With r²SCAN, we obtain for CrLu2O12Th3 in Cm a shear modulus of 52 GPa and a Young's modulus of 135 GPa.
Calculations on Cd4OS3 in Pmn2_1 with r²SCAN yield a volume of 22.7 Å³/atom.
Calculations on Ba2O6SmU in I4/m with r2SCAN+U (remark: 4f levels left out) yield a calculated least direct gap of 2.76 eV and a calculated band gap with spin-orbit coupling of 2.52 eV.
Calculations on LaNiPdSb2 in P4/nmm with r²SCAN yield a states at the Fermi level per eV per atom of its element (La 5d) of 0.33, a states at the Fermi level per eV per atom of its element (La 4f) of 0.090, a states at the Fermi level per eV per atom of its element (Ni 3d) of 0.33, a states at the Fermi level per eV per atom of its element (Pd 4d) of 0.26, a states at the Fermi level per eV per atom of its element (Sb 5s) of 0.026 and a states at the Fermi level per eV per atom of its element (Sb 5p) of 0.28.